First-principles data

ScRuIn5 [P4/mmm] | r²SCAN | formation energy relative to the convex hull 24 meV per atom | cohesive energy per atom 3.50 eV/atom | electronic DOS g(EF) 0.42 per eV per atom | γ_bare 6.86 mJ/(mol K²) | D_calc 7.82 g/cm3
Au4Ge [#65] | r²SCAN | formation energy relative to the convex hull 93 meV per atom | cohesive energy per atom 3.42 eV/atom | electronic DOS g(EF) 0.34 per eV per atom | γ_bare 3.95 mJ/(mol K²) | D_calc 15.4 g/cm3 | ΔEf with SOC 0.097 eV/atom
Pd5SnSe [P4/mmm] | r²SCAN | formation energy relative to the convex hull 43 meV per atom | cohesive energy per atom 4.12 eV/atom | electronic DOS g(EF) 0.67 per eV per atom | γ_bare 11.13 mJ/(mol K²) | D_calc 10.37 g/cm3 | ΔEf with SOC -0.358 eV/atom
IrCo2Ni2 [C2/m] | PBEsol+DMFT | γ 52.55 mJ/(mol K²)
Ag2Te3 [R-3m] | r2SCAN+rVV10 | formation energy relative to the convex hull 59 meV per atom | cohesive energy per atom 2.76 eV/atom | electronic DOS g(EF) 0.53 per eV per atom | γ_bare 6.25 mJ/(mol K²) | D_calc 7.82 g/cm3 | ΔEf with SOC 0.009 eV/atom
Sr2Mg4Sn3Ge [#115] | r²SCAN | formation energy relative to the convex hull 53 meV per atom | cohesive energy per atom 2.88 eV/atom | electronic DOS g(EF) 0.24 per eV per atom | γ_bare 5.7 mJ/(mol K²) | D_calc 4.32 g/cm3 | ΔEf with SOC -0.475 eV/atom
Mg2Sc2Pd [#139] | PBEsol+DMFT | γ 7.015 mJ/(mol K²)
Ca4Rh2Zn3 (001) [#12], 13.1 Å film | PBEsol+DMFT | γ 10.629 mJ/(mol K²)
BiB2O4F [#145] | r²SCAN | phonon contribution to the entropy (T = 50 K) 11.2 J/(mol K) | phonon contribution to the entropy (T = 100 K) 35.2 J/(mol K) | phonon contribution to the entropy (T = 200 K) 80.8 J/(mol K) | phonon contribution to the entropy (T = 298 K) 122.4 J/(mol K) | phonon contribution to the entropy (T = 600 K) 224.0 J/(mol K) | phonon contribution to the entropy (T = 1000 K) 314.4 J/(mol K)
KPrTe4 [P4/nbm] | r2SCAN+rVV10 | molar heat capacity at constant volume at 50 K 82.8 J/(mol K) | molar heat capacity at constant volume at 100 K 125.4 J/(mol K) | molar heat capacity at constant volume at 200 K 142.8 J/(mol K) | molar heat capacity at constant volume at 298 K 146.4 J/(mol K) | molar heat capacity at constant volume at 600 K 148.8 J/(mol K) | molar heat capacity at constant volume at 1000 K 149.4 J/(mol K)
Ag2Au4Zn5 [C2/m] | r²SCAN | formation energy relative to the convex hull 64 meV per atom | cohesive energy per atom 2.56 eV/atom | electronic DOS g(EF) 0.27 per eV per atom | γ_bare 6.9 mJ/(mol K²) | D_calc 12.05 g/cm3 | ΔEf with SOC -0.129 eV/atom
Co2Ni2InSb [P-6m2] | PBEsol+DMFT (remark: not the ground state) | γ 33.576 mJ/(mol K²)
Co2PtTe6 [#162] | r2SCAN+rVV10 | formation energy relative to the convex hull 11 meV per atom | cohesive energy per atom 3.72 eV/atom | electronic DOS g(EF) 0.41 per eV per atom | γ_bare 8.73 mJ/(mol K²) | D_calc 8.53 g/cm3 | ΔEf with SOC -0.258 eV/atom
La2Cu2Zn [Cmmm] | r²SCAN | formation energy relative to the convex hull 21 meV per atom | cohesive energy per atom 3.65 eV/atom | electronic DOS g(EF) 0.75 per eV per atom | γ_bare 8.90 mJ/(mol K²) | D_calc 6.84 g/cm3
NbPt2S6 [C2/m] | PBEsol+DMFT | γ 14.877 mJ/(mol K²)
titanite-type CaSi2O5 [C2/c] | r²SCAN | phonon contribution to the entropy (T = 50 K) 2.4 J/(mol K) | phonon contribution to the entropy (T = 100 K) 15.2 J/(mol K) | phonon contribution to the entropy (T = 200 K) 56.0 J/(mol K) | phonon contribution to the entropy (T = 298 K) 99.2 J/(mol K) | phonon contribution to the entropy (T = 600 K) 205.6 J/(mol K) | phonon contribution to the entropy (T = 1000 K) 299.2 J/(mol K)
MnAl2Ge [#63] | r²SCAN | formation energy relative to the convex hull 103 meV per atom | cohesive energy per atom 3.67 eV/atom | electronic DOS g(EF) 0.15 per eV per atom | γ_bare 1.40 mJ/(mol K²) | D_calc 5.06 g/cm3
TiCr2AlC2 [#194], -1% uniaxial strain along [0001] | PBEsol+DMFT | γ 17.082 mJ/(mol K²)
Ni-alloyed Cu5Sn4 (Ni site fraction 3/15 on the Cu sublattice) | r²SCAN | volumetric change from elements to compound -7.75 % | formation enthalpy -0.0973 eV/atom | signed distance to the convex hull of competing phases (negative if stable) -0.0022 eV/atom
LaMg3As3 [#148] | r2SCAN+rVV10 | phonon contribution to the entropy (T = 50 K) 21.0 J/(mol K) | phonon contribution to the entropy (T = 100 K) 72.8 J/(mol K) | phonon contribution to the entropy (T = 200 K) 162.4 J/(mol K) | phonon contribution to the entropy (T = 298 K) 225.4 J/(mol K) | phonon contribution to the entropy (T = 600 K) 342.3 J/(mol K) | phonon contribution to the entropy (T = 1000 K) 430.5 J/(mol K)
MgNiIrGa [F-43m] | r²SCAN | cohesive energy per atom 4.50 eV/atom | electronic DOS g(EF) 0.32 per eV per atom | γ_bare 3.00 mJ/(mol K²) | D_calc 10.65 g/cm3 | ΔEf with SOC -0.403 eV/atom
Sc3AgGa [#63] | r²SCAN | formation energy relative to the convex hull 48 meV per atom | cohesive energy per atom 3.94 eV/atom | electronic DOS g(EF) 0.64 per eV per atom | γ_bare 7.60 mJ/(mol K²) | D_calc 5.04 g/cm3
SrMg5As4 [#164] | r²SCAN | lowest zone-center optical phonon frequency (negative if imaginary) 62.55 1/cm | direction-averaged CLTE at 300 K 15.54 10⁻⁶/K | Grüneisen parameter at 300 K 1.552 | heat capacity Cp at 300 K 237.0 J/(mol K) | entropy S at T = 298.15 K 323.1 J/(mol K)
CeScSb [#139] | r2SCAN+rVV10 | formation energy relative to the convex hull 0.0 meV per atom | cohesive energy per atom 4.75 eV/atom | electronic DOS g(EF) 0.66 per eV per atom | γ_bare 4.68 mJ/(mol K²) | D_calc 6.09 g/cm3